Simulation summary

Formula, Space group, Theory, Remark, Bulk over shear modulus, Longitudinal sound speed [km/s], Transverse sound speed [km/s], Mean sound speed [km/s], Debye temperature [K], Minimum lattice thermal conductivity [W/(m K)]
Ge3Te2Se, P3m1, r²SCAN+rVV10, -, 1.44, 3.57, 2.15, 2.37, 240, 0.50
LaRh2Al2, P4/nmm, DFT (r2SCAN), "metallic, and in good metals electrons carry most of the heat", 3.43, 4.86, 2.23, 2.51, 281, 0.73